Sc4As3Se [Cmmm] by r2SCAN meta-GGA → energy below which phonons contribute half of the electrical resistivity at 77 K 23 meV
C49 zirconium disilicide by r2SCAN meta-GGA → energy below which phonons contribute half of the electrical resistivity at 77 K 22 meV
As3Se2 [R-3m] by r2SCAN meta-GGA → energy below which phonons contribute half of the electrical resistivity at 77 K 9.6 meV
Y3Ag2Al7 [R-3m] by r2SCAN meta-GGA → energy below which phonons contribute half of the electrical resistivity at 77 K 16 meV
rock-salt scandium monophosphide [Fm-3m] by r2SCAN meta-GGA → energy below which phonons contribute half of the electrical resistivity at 77 K 25 meV